Sr₃Ti₂Ge(BO₃)₆ in P-1 | HSE06, on the structure from r2SCAN, of the electrons alone, at long wavelengths | HSE06 birefringence: 0.165 | HSE06 refractive index: 1.814